According to DSH, substitutional Y on the Sr site (Y_Sr) (6-fold site) in monoclinic Sr2MoO5 [C2/m] (1 of 8 replaced) has a calculated E_gap (HOMO-LUMO) of 4.092 eV, a net magnetic moment of the simulation cell (spin only) of 1 μ_B and a maximum spin magnetic moment on a single atom of 0.769 μ_B.
According to r2SCAN shifted to the HSE06 gap, monoclinic Zn3(AsO4)2 [P2_1/c] has a static refractive index n(0) of 1.74, a high-frequency dielectric constant ε∞ of 3.02, a 589 nm refractive index of 1.76, a long-wavelength birefringence of 0.039, a double refraction for 589 nm light of 0.041 and an Abbe's number of 45.